DFT results

With r²SCAN+rVV10 with HSE06 band edges, we obtain for BiScS3 (bismuth scandium sulfide) in P21/m (remark: only lower bounds) a p-type Fermi-level pinning energy relative to the valence band maximum of 0.37 eV and an n-type doping limit (E_CBM − EF) of 0.18 eV.
Calculations on AgBi3O10P2 in P1 with r²SCAN with HSE06 band edges yield a p-type Fermi-level pinning energy relative to the valence band maximum of 1.29 eV and an n-type doping limit (E_CBM − EF) of 1.97 eV.
With r²SCAN with HSE06 band edges, we obtain for SrGe2P2 in P42mc a p-type Fermi-level pinning energy relative to the valence band maximum of 0.17 eV and an n-type doping limit (E_CBM − EF) of 0.27 eV.
Calculations on AgCuGeSe3 in Cc with r²SCAN with HSE06 band edges (remark: only lower bounds) yield a p-type Fermi-level pinning energy relative to the valence band maximum of -0.51 eV and an n-type doping limit (E_CBM − EF) of -0.16 eV.
Calculations on P2S6Sr2 in P21/c with r²SCAN with HSE06 band edges (remark: only lower bounds) yield a p-type Fermi-level pinning energy relative to the valence band maximum of 0.04 eV and an n-type doping limit (E_CBM − EF) of 1.25 eV.